DFT results

We ran LDA on Cd2Hg2S3Se in Pm, monoclinic and found that its unit-cell volume is 196.9 Å³ and its number of formula units Z is 1.

We ran r²SCAN+rVV10 on ordered TlIn0.5Ga0.5Te2 in C2/c, monoclinic and found that its unit-cell volume is 2205 Å³, its number of atoms in the cell is 64 and its volume per atom is 34.46 Å³.